{"compound": "InGaN2", "space_group": "Pmc21", "system": "(010) surface, terminated by InN over Ga, from the bulk band edges", "method": "DFT-r2SCAN", "E_vac − E_CBM [eV]": 4.44}
{"compound": "Ba3ZnNb2O9", "space_group": "P-3m1", "system": "(10-10) surface, ending in half a plane of BaZnO over 2 O, from the bulk band edges", "method": "DFT-r2SCAN", "E_vac − E_CBM [eV]": 1.86}
{"compound": "stannite-type Cu2FeSnSe4", "system": "(001) surface, terminated by half a plane of Cu over 2 Se, from the bulk band edges", "method": "DFT-HSE06", "E_vac − E_CBM [eV]": 4.33}
{"compound": "Ba4TiP4", "space_group": "P-43n", "system": "(110) surface, ending in Ba over P, Ba, BaP, TiP, Ba, P (out of BaP) and BaP, from the bulk band edges", "method": "DFT-HSE06", "E_vac − E_CBM [eV]": 0.98}